Calculated properties

formula  symmetry  functional  remark  result
TiSbO<sub>2</sub>  Cmc2<sub>1</sub>, no. 36  r²SCAN+U+rVV10  -  unit cell volume (Z = 40) 2418 Å³
Ag-Co-Sn compound Ag<sub>5</sub>CoSn<sub>2</sub>  R3m, no. 160  HSE06 hybrid DFT  doubtful  volume of the unit cell (hexagonal axes, 24 atoms) 445.9 Å³
sodium ruthenium niobium oxide Na<sub>2</sub>RuNbO<sub>6</sub>  P2<sub>1</sub>/c, no. 14  r²SCAN+rVV10  -  unit cell volume (20 atoms) 221.6 Å³
zirconium silicide Zr<sub>3</sub>Si<sub>2</sub>  P4/mbm, no. 127  r2SCAN meta-GGA  -  unit cell volume 187.2 Å³; number of atoms in the cell 10; volume per atom 18.72 Å³
hexagonal Gd2O3  P-3m1  SevenNet-l3i5+D3(BJ) (machine-learned potential)  -  conventional cell volume 70.72 Å³; number of formula units Z 1; volume per atom 14.14 Å³
Ti-Nb-Mo compound TiNb<sub>2</sub>Mo<sub>9</sub>  Immm, no. 71  HSE06 hybrid DFT  -  unit-cell volume 377.6 Å³; number of formula units Z 2
CdZnS2  P3m1  Stillinger-Weber (force field)  -  unit cell volume 88.62 Å³; number of formula units Z 1
sodium bismuth niobium sulfide NaBiNb<sub>2</sub>S<sub>4</sub>  R-3m, no. 166  r²SCAN+rVV10  -  unit-cell volume (hexagonal axes) 470.9 Å³; number of atoms in the cell 24
yttrium palladium hydride Y<sub>9</sub>Pd<sub>6</sub>H  R3, no. 146  r2SCAN meta-GGA  -  conventional cell volume (hexagonal axes, Z = 3) 1103 Å³
rock salt silver(I) chloride  Fm-3m, no. 225  BLYP  -  cell volume 191.0 Å³; number of formula units Z 4
NiCu2  Immm  PET-OMat-S (machine-learned potential)  -  unit cell volume 68.21 Å³; number of atoms in the cell 6; volume per atom 11.37 Å³
tin molybdenum selenide SnMoSe<sub>4</sub>  P-3m1, no. 164  rev-vdW-DF2  -  unit cell volume (Z = 1) 138.6 Å³